{"compound": "GdScO₃", "space_group": "R-3", "method": "r2SCAN", "vibrational entropy at 50 K [J/(mol K)]": 7.0, "vibrational entropy at 100 K [J/(mol K)]": 25.0, "vibrational entropy at 200 K [J/(mol K)]": 67.0, "vibrational entropy at 298 K [J/(mol K)]": 103.0, "vibrational entropy at 600 K [J/(mol K)]": 180.5, "vibrational entropy at 1000 K [J/(mol K)]": 241.5}
{"compound": "Zr₃Rh₂PdAl₃", "space_group": "P-62m", "method": "PBEsol+DMFT", "Sommerfeld coefficient γ [mJ/(mol K²)]": 11.079}
{"compound": "rock-salt LaAs", "space_group": "Fm-3m", "method": "r2SCAN+rVV10", "molar heat capacity at constant volume at 50 K [J/(mol K)]": 20.0, "molar heat capacity at constant volume at 100 K [J/(mol K)]": 38.2, "molar heat capacity at constant volume at 200 K [J/(mol K)]": 46.6, "molar heat capacity at constant volume at 298 K [J/(mol K)]": 48.4, "molar heat capacity at constant volume at 600 K [J/(mol K)]": 49.4, "molar heat capacity at constant volume at 1000 K [J/(mol K)]": 49.8}
{"compound": "Zr₂Au₂Ga₃", "space_group": "Cmcm", "method": "r2SCAN", "formation energy relative to the convex hull [meV per atom]": 101, "atomisation energy per atom [eV per atom]": 4.33, "DOS(EF) [per eV per atom]": 0.37, "unenhanced Sommerfeld coefficient γ [mJ/(mol K²)]": 6.16, "mass density [g/cm³]": 10.23, "ΔHf (incl. SOC) [eV per atom]": -0.520}
{"compound": "SrMgBi₂", "space_group": "I4/mmm", "method": "r2SCAN+rVV10", "formation energy relative to the convex hull [meV per atom]": 12, "atomisation energy per atom [eV per atom]": 2.94, "DOS(EF) [per eV per atom]": 0.20, "unenhanced Sommerfeld coefficient γ [mJ/(mol K²)]": 1.92, "mass density [g/cm³]": 6.98, "ΔHf (incl. SOC) [eV per atom]": -0.717}
{"compound": "ScMgZn₂", "space_group": "Fm-3m", "method": "r2SCAN", "formation energy relative to the convex hull [meV per atom]": 0.0, "atomisation energy per atom [eV per atom]": 2.50, "DOS(EF) [per eV per atom]": 0.33, "unenhanced Sommerfeld coefficient γ [mJ/(mol K²)]": 3.08, "mass density [g/cm³]": 4.76}
{"compound": "Al₄Sb₃As", "space_group": "P-43m", "method": "r2SCAN+rVV10, harmonic", "highest frequency in the r²SCAN phonon dispersion [cm^-1]": 360, "r2SCAN phonon entropy Sph(298 K) [J/(mol K)]": 247.2, "largest imaginary phonon frequency (r2SCAN, given as negative, 0 if none) [cm^-1]": 0, "one-dimensional root-mean-square displacement of antimony at 0 K from r2SCAN [Å]": 0.0388, "antimony phonon band centre ωav (r2SCAN) [cm^-1]": 123, "⟨F⟩_Sb (r²SCAN) [N/m]": 155}
{"compound": "Rh₅In₄Sn", "space_group": "P4/mmm", "method": "r2SCAN", "formation energy relative to the convex hull [meV per atom]": 31, "atomisation energy per atom [eV per atom]": 4.48, "DOS(EF) [per eV per atom]": 0.39, "unenhanced Sommerfeld coefficient γ [mJ/(mol K²)]": 9.2, "mass density [g/cm³]": 10.96, "ΔHf (incl. SOC) [eV per atom]": -0.478}
{"compound": "Cu10Sn3 with Pt on 10 of 20 Cu sites and Pb on 2 of 6 Sn sites", "method": "r2SCAN", "remark": "it fails the test of stability", "volumetric change from elements to compound [%]": -7.11, "formation enthalpy [eV/atom]": -0.207, "ΔE vs. competing phases [eV/atom]": 0.13}
{"compound": "SrCa₂Pd₉", "space_group": "R-3m", "method": "r2SCAN", "formation energy relative to the convex hull [meV per atom]": 0.0, "atomisation energy per atom [eV per atom]": 4.15, "DOS(EF) [per eV per atom]": 0.75, "unenhanced Sommerfeld coefficient γ [mJ/(mol K²)]": 21.2, "mass density [g/cm³]": 8.37}
{"compound": "α-CdSO₄", "method": "r2SCAN", "molar heat capacity at constant volume at 50 K [J/(mol K)]": 26.4, "molar heat capacity at constant volume at 100 K [J/(mol K)]": 52.2, "molar heat capacity at constant volume at 200 K [J/(mol K)]": 81.0, "molar heat capacity at constant volume at 298 K [J/(mol K)]": 99.6, "molar heat capacity at constant volume at 600 K [J/(mol K)]": 129.0, "molar heat capacity at constant volume at 1000 K [J/(mol K)]": 141.0, "lab value": "heat capacity = 99.6 J/(mol K) (orthorhombic)"}
{"compound": "Y₂CoNi₃Si₄", "space_group": "P-4m2", "system": "+1% biaxial strain parallel to (100)", "method": "PBEsol+DMFT", "Sommerfeld coefficient γ [mJ/(mol K²)]": 21.90}
{"compound": "Mo₂Rh₂Pt", "space_group": "C2/c", "method": "r2SCAN", "formation energy relative to the convex hull [meV per atom]": 80, "atomisation energy per atom [eV per atom]": 5.78, "DOS(EF) [per eV per atom]": 0.80, "unenhanced Sommerfeld coefficient γ [mJ/(mol K²)]": 9.40, "mass density [g/cm³]": 13.45, "ΔHf (incl. SOC) [eV per atom]": -0.212}
{"compound": "W₂IrPt", "space_group": "Cmmm", "method": "PET-OMAD-S (machine-learned potential)", "softest optical mode frequency at q = 0 (negative if unstable) [cm^-1]": 75.40, "mean linear expansion coefficient α at 300 K [ppm/°C]": 6.150, "mode-averaged Grüneisen parameter at T = 300 K": 2.286, "CP(T = 300 K) [J/(mol K)]": 97.32, "third-law entropy at 298.15 K [J/(mol K)]": 146.80}
{"compound": "NiIr₂", "space_group": "P-3m1", "method": "PBEsol", "third-law entropy at 298.15 K [J/(mol K)]": 102.36}
{"compound": "amorphous As₂₆Ge₂₁Te₄₃Se₁₀", "method": "r2SCAN+rVV10", "remark": "a learned potential made the glass", "vibrational entropy at 300 K [k_B per atom]": 5.28, "zero-point vibrational energy [meV per atom]": 23.3}